DFT results

Formula  Symmetry  System  Method  Remark  Result
rhombohedral β-copper(I) thiocyanate  -  positive charge carriers (holes)  HSE06 + spin-orbit coupling  -  thermoelectric power at 900 K and a carrier density of 1e+18 cm⁻³ 686 μV/K; thermoelectric power at 900 K and a carrier density of 1e+19 cm⁻³ 488 μV/K; thermoelectric power at 900 K and a carrier density of 1e+20 cm⁻³ 293 μV/K; thermoelectric power at 900 K and a carrier density of 1e+21 cm⁻³ 120 μV/K
Hf2TiPt4Sb4  I-42m  electrons  r2SCAN + spin-orbit coupling  The undoped crystal's own electrons and holes change the coefficient by 10 μV/K or more up to 10¹⁸ per cm³ at 900 K, and the second set's often at heavier doping and lower temperature too. Those values hang on the gap, and on giving electrons and holes the same relaxation time. HSE06 gives these bands a gap of 1.19 eV  thermoelectric power at 900 K and a carrier density of 1e+18 cm⁻³ -344 μV/K; thermoelectric power at 900 K and a carrier density of 1e+19 cm⁻³ -490 μV/K; thermoelectric power at 900 K and a carrier density of 1e+20 cm⁻³ -316 μV/K; thermoelectric power at 900 K and a carrier density of 1e+21 cm⁻³ -179 μV/K
uranium dinitride (UN2)  No. 225  conduction electrons  r2SCAN + spin-orbit coupling  The undoped crystal's own electrons and holes change the coefficient by 10 μV/K or more up to 10¹⁹ per cm³ at 600 K and up to 10²⁰ at 900 K, and the second set's often at heavier doping and lower temperature too. Those values, of which some even have their sign reversed, hang on the gap, and on giving electrons and holes the same relaxation time. r2SCAN usually makes a gap too narrow. HSE06 gives these bands a gap of 1.35 eV  thermoelectric power at 900 K and a carrier density of 1e+18 cm⁻³ 126 μV/K; thermoelectric power at 900 K and a carrier density of 1e+19 cm⁻³ -7 μV/K; thermoelectric power at 900 K and a carrier density of 1e+20 cm⁻³ -412 μV/K; thermoelectric power at 900 K and a carrier density of 1e+21 cm⁻³ -275 μV/K
titanium oxysulfate (TiO(SO4))  No. 62  conduction electrons  HSE06 + spin-orbit coupling  -  thermoelectric power at 900 K and a carrier density of 1e+18 cm⁻³ -752 μV/K; thermoelectric power at 900 K and a carrier density of 1e+19 cm⁻³ -553 μV/K; thermoelectric power at 900 K and a carrier density of 1e+20 cm⁻³ -354 μV/K; thermoelectric power at 900 K and a carrier density of 1e+21 cm⁻³ -147 μV/K
tantalum vanadium oxide (TaVO5)  No. 85  conduction electrons  HSE06 + spin-orbit coupling  -  thermoelectric power at 900 K and a carrier density of 1e+18 cm⁻³ -703 μV/K; thermoelectric power at 900 K and a carrier density of 1e+19 cm⁻³ -505 μV/K; thermoelectric power at 900 K and a carrier density of 1e+20 cm⁻³ -308 μV/K; thermoelectric power at 900 K and a carrier density of 1e+21 cm⁻³ -123 μV/K
Ca2NbO3N  Cmc21  holes  HSE06 + spin-orbit coupling  -  thermoelectric power at 900 K and a carrier density of 1e+18 cm⁻³ 867 μV/K; thermoelectric power at 900 K and a carrier density of 1e+19 cm⁻³ 669 μV/K; thermoelectric power at 900 K and a carrier density of 1e+20 cm⁻³ 470 μV/K; thermoelectric power at 900 K and a carrier density of 1e+21 cm⁻³ 271 μV/K
AgGaTe2  P-4m2  electrons  r2SCAN + spin-orbit coupling  The undoped crystal's own electrons and holes change the coefficient by 10 μV/K or more up to 10¹⁸ per cm³ at 300 K, up to 10¹⁹ at 600 K and up to 10¹⁹ at 900 K, and the second set's often at heavier doping and lower temperature too. Those values hang on the gap, and on giving electrons and holes the same relaxation time. r2SCAN usually makes a gap too narrow. HSE06 gives these bands a gap of 0.31 eV  thermoelectric power at 900 K and a carrier density of 1e+18 cm⁻³ -91 μV/K; thermoelectric power at 900 K and a carrier density of 1e+19 cm⁻³ -119 μV/K; thermoelectric power at 900 K and a carrier density of 1e+20 cm⁻³ -142 μV/K
PZT 50/50 (Pb2ZrTiO6)  No. 8  positive charge carriers (holes)  HSE06 + spin-orbit coupling  -  thermoelectric power at 900 K and a carrier density of 1e+18 cm⁻³ 631 μV/K; thermoelectric power at 900 K and a carrier density of 1e+19 cm⁻³ 435 μV/K; thermoelectric power at 900 K and a carrier density of 1e+20 cm⁻³ 254 μV/K; thermoelectric power at 900 K and a carrier density of 1e+21 cm⁻³ 130 μV/K
calcium zinc phosphate (CaZn2(PO4)2)  No. 2  positive charge carriers (holes)  r2SCAN + spin-orbit coupling  The holes are so heavy that they may hop rather than move in bands, which the calculation assumes  thermoelectric power at 900 K and a carrier density of 1e+18 cm⁻³ 803 μV/K; thermoelectric power at 900 K and a carrier density of 1e+19 cm⁻³ 605 μV/K; thermoelectric power at 900 K and a carrier density of 1e+20 cm⁻³ 407 μV/K; thermoelectric power at 900 K and a carrier density of 1e+21 cm⁻³ 210 μV/K
copper(III) oxide (Cu2O3)  No. 43  positive charge carriers (holes)  r2SCAN + spin-orbit coupling  The undoped crystal's own electrons and holes change the coefficient by 10 μV/K or more up to 10¹⁸ per cm³ at 300 K, up to 10²⁰ at 600 K and up to 10²¹ at 900 K, and the second set's often at heavier doping and lower temperature too. Those values, of which some even have their sign reversed, hang on the gap, and on giving electrons and holes the same relaxation time. r2SCAN usually makes a gap too narrow. HSE06 gives these bands a gap of 1.52 eV; The holes are so heavy that they may hop rather than move in bands, which the calculation assumes  thermoelectric power at 900 K and a carrier density of 1e+18 cm⁻³ -236 μV/K; thermoelectric power at 900 K and a carrier density of 1e+19 cm⁻³ -235 μV/K; thermoelectric power at 900 K and a carrier density of 1e+20 cm⁻³ -215 μV/K; thermoelectric power at 900 K and a carrier density of 1e+21 cm⁻³ 137 μV/K
barium strontium fluoride (BaSrF4)  No. 141  conduction electrons  r2SCAN + spin-orbit coupling  -  thermoelectric power at 900 K and a carrier density of 1e+18 cm⁻³ -554 μV/K; thermoelectric power at 900 K and a carrier density of 1e+19 cm⁻³ -358 μV/K; thermoelectric power at 900 K and a carrier density of 1e+20 cm⁻³ -174 μV/K; thermoelectric power at 900 K and a carrier density of 1e+21 cm⁻³ -70 μV/K
HfSiO4  I41/amd  holes  HSE06 + spin-orbit coupling  -  thermoelectric power at 900 K and a carrier density of 1e+18 cm⁻³ 826 μV/K; thermoelectric power at 900 K and a carrier density of 1e+19 cm⁻³ 628 μV/K; thermoelectric power at 900 K and a carrier density of 1e+20 cm⁻³ 431 μV/K; thermoelectric power at 900 K and a carrier density of 1e+21 cm⁻³ 245 μV/K
lithium phosphide (LiP5)  No. 33  conduction electrons  r2SCAN + spin-orbit coupling  -  thermoelectric power at 900 K and a carrier density of 1e+18 cm⁻³ -681 μV/K; thermoelectric power at 900 K and a carrier density of 1e+19 cm⁻³ -483 μV/K; thermoelectric power at 900 K and a carrier density of 1e+20 cm⁻³ -291 μV/K; thermoelectric power at 900 K and a carrier density of 1e+21 cm⁻³ -132 μV/K
alpha-tin monoselenide  -  conduction electrons  r2SCAN + spin-orbit coupling  The undoped crystal's own electrons and holes change the coefficient by 10 μV/K or more up to 10¹⁸ per cm³ at 900 K, and the second set's often at heavier doping and lower temperature too. Those values hang on the gap, and on giving electrons and holes the same relaxation time. r2SCAN usually makes a gap too narrow. HSE06 gives these bands a gap of 1.01 eV  thermoelectric power at 900 K and a carrier density of 1e+18 cm⁻³ -524 μV/K; thermoelectric power at 900 K and a carrier density of 1e+19 cm⁻³ -422 μV/K; thermoelectric power at 900 K and a carrier density of 1e+20 cm⁻³ -247 μV/K; thermoelectric power at 900 K and a carrier density of 1e+21 cm⁻³ -102 μV/K
calcium gallium arsenide (Ca3GaAs3)  No. 62  conduction electrons  HSE06 + spin-orbit coupling  -  thermoelectric power at 900 K and a carrier density of 1e+18 cm⁻³ -570 μV/K; thermoelectric power at 900 K and a carrier density of 1e+19 cm⁻³ -391 μV/K; thermoelectric power at 900 K and a carrier density of 1e+20 cm⁻³ -198 μV/K; thermoelectric power at 900 K and a carrier density of 1e+21 cm⁻³ -48 μV/K
BaPF7  No. 2  conduction electrons  HSE06 + spin-orbit coupling  -  thermoelectric power at 900 K and a carrier density of 1e+18 cm⁻³ -571 μV/K; thermoelectric power at 900 K and a carrier density of 1e+19 cm⁻³ -374 μV/K; thermoelectric power at 900 K and a carrier density of 1e+20 cm⁻³ -186 μV/K